Computed values

With r²SCAN, we obtain for Ca2Cu (space group Pnma) an absorption cross section per particle volume (C$_{abs}$/V) for a small sphere immersed in water, 400 to 700 nm of 49 μm²/μm³ and an absorption cross section per particle volume (C$_{abs}$/V) for a small sphere immersed in water, 700 to 1350 nm of 5.1 μm²/μm³.

With GGA-PBEsol, we obtain for orthorhombic Zr$_{2}$MnNi$_{2}$ (space group Immm) a density of states within about 0.2 eV of the Fermi energy of 1.224 states/eV per atom, a spin polarization P close to the Fermi level of -6.33 % and a largest single-site spin moment (m$_{max}$) of 2.525 μB.

With r2SCAN with HSE06 band edges, we obtain for interstitial Cr in beta-Ga2O3 (space group C2/m) (remark: further charges may be stable) an emission bandwidth at 300 K for electron capture by a center of charge +4 of 0.69 eV.

With r²SCAN, we obtain for monoclinic Cu$_{3}$F$_{8}$ (space group P2$_{1}$/c) a shear modulus μ of 20.2 GPa, an E-modulus of 52.5 GPa, a Poisson's ratio σ of 0.30, a ρ of 4.43 g/cm3, a bulk modulus of 28.8 GPa and an A^U of 4.9.